[r2SCAN meta-GGA] 6R-calcium digermanide in R-3m, No. 166: absorptance averaged over the solar spectrum in the opaque limit = 56 %, VLT (10 nm film) = 21 %, width of the photon-energy range with hyperbolic dispersion = 0.00 eV, avg. Im ε_inter for λ from 800 to 2500 nm = 3.9
[r2SCAN+rVV10] TaHS in P-3m1, No. 164: absorptance averaged over the solar spectrum in the opaque limit = 64 %, VLT (10 nm film) = 39 %, width of the photon-energy range with hyperbolic dispersion = 0.00 eV, avg. Im ε_inter for λ from 800 to 2500 nm = 7.1
[r2SCAN meta-GGA] Si7C in P-43m, No. 215: absorptance averaged over the solar spectrum in the opaque limit = 65 %, VLT (10 nm film) = 54 %, avg. Im ε_inter for λ from 800 to 2500 nm = 1.4